When Pt2Mo-type MoNi2 (Immm) (-4.5% biaxial strain in the (001) plane) is calculated with DFT (r2SCAN), the unit cell dimension a is 2.480 Å, the lattice parameter b is 3.471 Å, the unit-cell parameter c is 7.991 Å, the crystal density is 10.30 g/cm³, the average nearest-neighbor distance ⟨dNN⟩ is 2.468 Å and the shortest Mo nearest-neighbour distance is 2.480 Å.
We ran DFT (r2SCAN) on Sc2GeS (P3m1) and found that its atomic volume is 20 Å³ per atom.